Q: What does r2SCAN give for WNi4 (space group I4/mmm) (remark: another spin order may be lower)?
A: The total spin moment per formula unit is 2.35 μB.

Task: estimate the r2SCAN result for CoGaAl2 (space group C2/m).
Answer: total spin moment per formula unit 0.00 μB

Task: estimate the HSE06 result for InGa4N5 (space group P21).
Answer: total spin moment per formula unit 0.00 μB

Task: estimate the r2SCAN+rVV10 result for EuBiSb (space group Cmcm).
Answer: total spin moment per formula unit 0.00 μB

Q: What does LDA give for CaMnO2 (space group P4/mmm) (remark: not the ground state)?
A: The total spin moment per formula unit is 3.20 μB.

Task: estimate the PBEsol result for Y3PtCd5 (space group P-6).
Answer: total spin moment per formula unit 0.00 μB

Q: What does r2SCAN+rVV10 give for LaCuP (space group P-6m2)?
A: The total spin moment per formula unit is 0.6 μB.

Q: What does r2SCAN give for PaGe2Si (space group P42/mmc)?
A: The total spin moment per formula unit is 0.00 μB.